calcium bismuth tantalum oxide (CaBi₂Ta₂O₉) in #36 by HSE06 -> unit cell volume 756.6 Å³, number of formula units Z 4, volume per atom 13.51 Å³
ScB5N6 in R32 by PBE+D3(BJ) -> unit cell volume (hexagonal axes) 342.0 Å³, number of atoms in the cell 36
titanium cobalt nickel germanide (TiCoNi₂Ge₂) in #99 by HSE06 -> unit cell volume 82.15 Å³, number of formula units Z 1
tungsten manganese arsenide (WMnAs₂) in #31 by r²SCAN -> unit cell volume (Z = 2) 129.0 Å³
Zr₂Ru₂AsP in #174 by MACE-MPA-0 (machine-learned potential) -> unit cell volume 288.4 Å³, number of formula units Z 3
lanthanum palladium oxide (La₂PdO₄) in #64 by SevenNet-l3i5 (machine-learned potential) -> unit cell volume (28 atoms) 428.2 Å³, volume per atom 15.29 Å³
tantalum cobalt boride (Ta₃CoB₄) in #47 by r²SCAN -> unit cell volume (Z = 1) 83.44 Å³
ordered W₀.₅Mo₀.₅S₂ in #10 by PBE+D3(BJ) -> unit cell volume 102.2 Å³, number of atoms in the cell 6, volume per atom 17.03 Å³